First-principles data

At the DFT (PBE) level, GaBP2 [P-4m2] shows an electron effective mass m* of 0.26 m_0.
At the PBEsol+D3(BJ) level, GaAlN2 [P3m1] shows an electron effective mass m* of 0.24 m_0.